DFT results

MgCd3S3Te [Pmn21], keeping the MgHg3S3Te lattice by MACE-MPA-0 (machine-learned potential) → lowest zone-centre optic mode frequency (negative when imaginary) 36.82 cm^-1
ZnBeS2 [Pna21] by r²SCAN+rVV10 → bulk modulus B 89 GPa
TmNiGe [P63/mmc] by SCAN+rVV10 → total magnetic moment per atom 0.60 Bohr magnetons per atom
YMnRhSi2 [I-4m2] by r2SCAN meta-GGA → Fermi-level DOS projected onto Y 4d orbitals (per eV per Y atom) 0.40, Fermi-level DOS projected onto Mn 3d orbitals (per eV per Mn atom) 0.43, Fermi-level DOS projected onto Rh 4d orbitals (per eV per Rh atom) 0.37, Fermi-level DOS projected onto Si 3p orbitals (per eV per Si atom) 0.18